Calculated properties

## CdCON2H4Cl2 in P-1, N vacancy (V_N), atomic position 2i: 0.23, 0.84, 0.42
r2SCAN+rVV10 with HSE06 band edges results
remark: further charges may be stable
unpaired electron number in the q = +1 state: 0.00
unpaired electron number in the q = 0 state: 1

## Ga2GeO5 in Cmcm, O self-interstitial (O_i)
r2SCAN with HSE06 band edges results
unpaired electron number in the q = +3 state: 1
unpaired electron number in the q = +1 state: 1
unpaired electron number in the q = 0 state: 0.00
unpaired electron number in the q = -2 state: 0.00